First-principles data

Formula & Space group & Functional & Result \\
\hline
K2MgSiO4 & Pca21 & r2SCAN meta-GGA & Bader partial charge averaged over K sites 0.84 e; Bader partial charge averaged over Mg sites 1.74 e; Bader partial charge averaged over Si sites 3.30 e; Bader partial charge averaged over O sites -1.68 e \\
K3ScTe3 & C2/m & r2SCAN+rVV10 & Bader partial charge averaged over K sites 0.81 e; Bader partial charge averaged over Sc sites 1.64 e; Bader partial charge averaged over Te sites -1.35 e \\
Co4MnTi3 & R-3m & r2SCAN meta-GGA & Bader partial charge averaged over Ti sites 1.35 e; Bader partial charge averaged over Mn sites 0.31 e; Bader partial charge averaged over Co sites -1.09 e \\
F4MgSn & C2 & r2SCAN+rVV10 & Bader partial charge averaged over Mg sites 1.80 e; Bader partial charge averaged over Sn sites 1.60 e; Bader partial charge averaged over F sites -0.85 e \\
TiNbAuGa & Pmmm & r2SCAN meta-GGA & Bader partial charge averaged over Ti sites 1.28 e; Bader partial charge averaged over Nb sites 0.61 e; Bader partial charge averaged over Au sites -1.54 e; Bader partial charge averaged over Ga sites -0.35 e \\
Ca2Pd3 & Immm & r2SCAN meta-GGA & Bader partial charge averaged over Ca sites 1.37 e; Bader partial charge averaged over Pd sites -0.92 e \\
LaMg7 & P-6m2 & r2SCAN meta-GGA & Bader partial charge averaged over La sites 0.00 e; Bader partial charge averaged over Mg sites 0.00 e \\
C9H13N5O5 & P2_1 & r2SCAN+rVV10 & Bader partial charge averaged over C sites 0.87 e; Bader partial charge averaged over H sites 0.26 e; Bader partial charge averaged over O sites -1.12 e; Bader partial charge averaged over N sites -1.12 e \\
VMn2Pd9 & P4/mmm & r2SCAN meta-GGA & Bader partial charge averaged over V sites 1.30 e; Bader partial charge averaged over Mn sites 0.96 e; Bader partial charge averaged over Pd sites -0.36 e \\
Mg2Si2Y & P4/mmm & r2SCAN meta-GGA & Bader partial charge averaged over Y sites 1.64 e; Bader partial charge averaged over Mg sites 1.43 e; Bader partial charge averaged over Si sites -2.25 e \\
MgGaBi & F-43m & r2SCAN+rVV10 & Bader partial charge averaged over Mg sites 1.51 e; Bader partial charge averaged over Ga sites -0.31 e; Bader partial charge averaged over Bi sites -1.20 e \\
LaScZn4 & P6/mmm & r2SCAN meta-GGA & Bader partial charge averaged over La sites 1.48 e; Bader partial charge averaged over Sc sites 1.52 e; Bader partial charge averaged over Zn sites -0.75 e \\